DFT results

At the DFT-r2SCAN level, GeTe (space group Pnma) shows a r2SCAN electron-phonon coupling constant λ at a doping of 0.05 holes per atom of 0.524, a logarithmic average phonon frequency ω_log at 0.05 holes per atom in r2SCAN of 6.2 meV, a r2SCAN superconducting transition temperature from anisotropic theory with 0.05 holes per atom of 1.0 K and a r2SCAN superconducting transition temperature at a doping of 0.05 holes per atom of 0.9 K. Measurements on GeTe (R3m) find a superconducting temperature of 0.3 K (1.5e+21 carriers per cm³).